Simulation summary

Task: estimate the hybrid DFT (HSE06) result for PbGe5 (space group P-4m2, tetragonal).
Answer: volume of the unit cell 308.0 Å³ and number of atoms in the cell 12

Q: What does PET-OMat-S (machine-learned potential) give for CuPt-ordered In2AsSb?
A: The conventional cell volume (hexagonal axes) is 397.0 Å³ and the number of atoms in the cell is 12.

Task: estimate the DFT (r2SCAN) result for Ti4CoNi (space group Cmmm) (remark: doubtful: a missing or small moment may come from starting with too little spin, or none).
Answer: volume of the conventional unit cell 171.0 Å³, number of formula units Z 2 and volume per atom 14.25 Å³

Q: What does DFT-LDA give for Sc3Br2ClI6 (space group Cm)?
A: The unit-cell volume is 880.9 Å³, the number of atoms in the cell is 24 and the volume per atom is 36.70 Å³.

Q: What does DFT-LDA give for YAuP (space group P-6m2)?
A: The volume of the unit cell (3 atoms) is 57.02 Å³.

Q: What does r²SCAN+SOC give for Ga5AsSb4 (space group Cm, monoclinic)?
A: The cell volume is 550.9 Å³ and the number of formula units Z is 2.

Task: estimate the PET-MAD-S 1.6 (machine-learned potential) result for Zn3Sb2 (space group Pn-3m, cubic).
Answer: volume of the conventional unit cell (10 atoms) 248.3 Å³

Task: estimate the DFT-LDA result for WMoSe4 (space group P-6m2).
Answer: unit cell volume 116.4 Å³ and number of atoms in the cell 6